When Ca2Pd4GeAs3 (space group No. 115) is calculated with r2SCAN meta-GGA, the interband ε2 (0.5 eV) is 59, the interband ε2 (0.75 eV) is 43, the interband ε2 (1 eV) is 32, the interband ε2 (1.25 eV) is 25, the interband ε2 (1.5 eV) is 19 and the interband ε2 (2 eV) is 8.8. We ran r2SCAN meta-GGA on SrIr2Zn9 (space group I41/amd) and found that its interband ε2 (0.5 eV) is 101, its interband ε2 (0.75 eV) is 65, its interband ε2 (1 eV) is 47, its interband ε2 (1.25 eV) is 29, its interband ε2 (1.5 eV) is 24 and its interband ε2 (2 eV) is 16. We ran r2SCAN meta-GGA on Ti3CSe (space group No. 63) and found that its interband ε2 (0.5 eV) is 72, its interband ε2 (0.75 eV) is 65, its interband ε2 (1 eV) is 47, its interband ε2 (1.25 eV) is 32, its interband ε2 (1.5 eV) is 25 and its interband ε2 (2 eV) is 18. When LaRhPt2Ga4 (space group No. 166) is calculated with r2SCAN meta-GGA, the interband ε2 (3 eV) is 12 and the interband ε2 (5 eV) is 8.2. When KIr2As2 (space group No. 139) is calculated with r2SCAN meta-GGA, the interband ε2 (0.5 eV) is 0.45, the interband ε2 (0.75 eV) is 0.80, the interband ε2 (1 eV) is 2.1, the interband ε2 (1.25 eV) is 5.2, the interband ε2 (1.5 eV) is 8.0 and the interband ε2 (2 eV) is 8.9. When Pd3S (space group I-4) is calculated with r2SCAN meta-GGA, the interband ε2 (0.5 eV) is 75, the interband ε2 (0.75 eV) is 63, the interband ε2 (1 eV) is 46, the interband ε2 (1.25 eV) is 34, the interband ε2 (1.5 eV) is 26 and the interband ε2 (2 eV) is 18. We ran r2SCAN meta-GGA on Ca3RhZn (space group No. 59) and found that its interband ε2 (3 eV) is 7.2 and its interband ε2 (5 eV) is 2.9. We ran r2SCAN+rVV10 on Ga2SnBi2 (space group No. 127) and found that its interband ε2 (0.5 eV) is 132, its interband ε2 (0.75 eV) is 97, its interband ε2 (1 eV) is 89, its interband ε2 (1.25 eV) is 71, its interband ε2 (1.5 eV) is 46 and its interband ε2 (2 eV) is 28. We ran r2SCAN meta-GGA on Mg6Ga5Ge (space group No. 65) and found that its interband ε2 (0.5 eV) is 65, its interband ε2 (0.75 eV) is 24, its interband ε2 (1 eV) is 50, its interband ε2 (1.25 eV) is 20, its interband ε2 (1.5 eV) is 10 and its interband ε2 (2 eV) is 8.6. We ran r2SCAN meta-GGA on TiMo (space group No. 59) and found that its interband ε2 (3 eV) is 20 and its interband ε2 (5 eV) is 13. When Ca2CoPdN (space group No. 123) is calculated with r2SCAN meta-GGA, the interband ε2 (0.5 eV) is 34, the interband ε2 (0.75 eV) is 54, the interband ε2 (1 eV) is 26, the interband ε2 (1.25 eV) is 16, the interband ε2 (1.5 eV) is 14 and the interband ε2 (2 eV) is 14. We ran r2SCAN+U on BiU3O4 (space group No. 123) and found that its interband ε2 (3 eV) is 5.0 and its interband ε2 (5 eV) is 6.1. When BaIr3Si7 (space group No. 167) is calculated with r2SCAN meta-GGA, the interband ε2 (3 eV) is 19 and the interband ε2 (5 eV) is 16. We ran r2SCAN meta-GGA on Rh2In2Ga (space group P4/mbm) and found that its interband ε2 (0.5 eV) is 34, its interband ε2 (0.75 eV) is 19, its interband ε2 (1 eV) is 8.2, its interband ε2 (1.25 eV) is 7.3, its interband ε2 (1.5 eV) is 13 and its interband ε2 (2 eV) is 16. We ran r2SCAN meta-GGA on ScPd (space group Cmcm) and found that its interband ε2 (0.5 eV) is 25, its interband ε2 (0.75 eV) is 24, its interband ε2 (1 eV) is 30, its interband ε2 (1.25 eV) is 23, its interband ε2 (1.5 eV) is 22 and its interband ε2 (2 eV) is 15. We ran r2SCAN meta-GGA on MnPd3Au2 (space group Cmmm) and found that its interband ε2 (0.5 eV) is 40, its interband ε2 (0.75 eV) is 22, its interband ε2 (1 eV) is 24, its interband ε2 (1.25 eV) is 25, its interband ε2 (1.5 eV) is 23 and its interband ε2 (2 eV) is 19. We ran r2SCAN meta-GGA on La3ZnAl2 (space group No. 164) and found that its interband ε2 (0.5 eV) is 36, its interband ε2 (0.75 eV) is 19, its interband ε2 (1 eV) is 36, its interband ε2 (1.25 eV) is 39, its interband ε2 (1.5 eV) is 37 and its interband ε2 (2 eV) is 24. We ran r2SCAN meta-GGA on YBi2TaO8 (space group Cmmm) and found that its interband ε2 (0.5 eV) is 15, its interband ε2 (0.75 eV) is 5.8, its interband ε2 (1 eV) is 1.4, its interband ε2 (1.25 eV) is 0.39, its interband ε2 (1.5 eV) is 0.08 and its interband ε2 (2 eV) is 0.17. We ran r2SCAN meta-GGA on ScTi2 (space group No. 63) and found that its interband ε2 (0.5 eV) is 52, its interband ε2 (0.75 eV) is 45, its interband ε2 (1 eV) is 33, its interband ε2 (1.25 eV) is 31, its interband ε2 (1.5 eV) is 30 and its interband ε2 (2 eV) is 24. When Sc2RuPdGa4 (space group Amm2) is calculated with r2SCAN meta-GGA, the interband ε2 (3 eV) is 13 and the interband ε2 (5 eV) is 9.3. When SrHfZrIr2 (space group No. 119) is calculated with r2SCAN meta-GGA, the interband ε2 (3 eV) is 10 and the interband ε2 (5 eV) is 11. When Y2BiS (space group No. 166) is calculated with r2SCAN+rVV10, the interband ε2 (3 eV) is 12 and the interband ε2 (5 eV) is 7.8. When Mg3TiIr4 (space group P4/mmm) is calculated with r2SCAN meta-GGA, the interband ε2 (0.5 eV) is 38, the interband ε2 (0.75 eV) is 22, the interband ε2 (1 eV) is 17, the interband ε2 (1.25 eV) is 10, the interband ε2 (1.5 eV) is 9.8 and the interband ε2 (2 eV) is 24. When Ni9AlGe2 (space group No. 123) is calculated with r2SCAN meta-GGA, the interband ε2 (0.5 eV) is 29, the interband ε2 (0.75 eV) is 63, the interband ε2 (1 eV) is 80, the interband ε2 (1.25 eV) is 71, the interband ε2 (1.5 eV) is 52 and the interband ε2 (2 eV) is 27. We ran r2SCAN meta-GGA on NbVNi (space group No. 38) and found that its interband ε2 (0.5 eV) is 127, its interband ε2 (0.75 eV) is 79, its interband ε2 (1 eV) is 61, its interband ε2 (1.25 eV) is 46, its interband ε2 (1.5 eV) is 46 and its interband ε2 (2 eV) is 30. We ran r2SCAN meta-GGA on PtCu3Au2 (space group No. 65) and found that its interband ε2 (3 eV) is 9.3 and its interband ε2 (5 eV) is 5.4. We ran r2SCAN meta-GGA on Sc2AuZn (space group P4/mmm) and found that its interband ε2 (0.5 eV) is 50, its interband ε2 (0.75 eV) is 57, its interband ε2 (1 eV) is 27, its interband ε2 (1.25 eV) is 19, its interband ε2 (1.5 eV) is 15 and its interband ε2 (2 eV) is 10. When CaAg4In4 (space group No. 87) is calculated with r2SCAN meta-GGA, the interband ε2 (0.5 eV) is 66, the interband ε2 (0.75 eV) is 50, the interband ε2 (1 eV) is 53, the interband ε2 (1.25 eV) is 41, the interband ε2 (1.5 eV) is 35 and the interband ε2 (2 eV) is 28. When Ti2CrAu (space group P4/mmm) is calculated with r2SCAN meta-GGA, the interband ε2 (3 eV) is 21 and the interband ε2 (5 eV) is 6.6. We ran r2SCAN meta-GGA on Er3Pt2Ga9 (space group No. 71) and found that its interband ε2 (3 eV) is 18 and its interband ε2 (5 eV) is 9.2. When YRu4B4 (space group No. 142) is calculated with r2SCAN meta-GGA, the interband ε2 (3 eV) is 17 and the interband ε2 (5 eV) is 9.1. When HfZr2Cu3Al3 (space group No. 38) is calculated with r2SCAN meta-GGA, the interband ε2 (0.5 eV) is 44, the interband ε2 (0.75 eV) is 47, the interband ε2 (1 eV) is 49, the interband ε2 (1.25 eV) is 37, the interband ε2 (1.5 eV) is 29 and the interband ε2 (2 eV) is 23.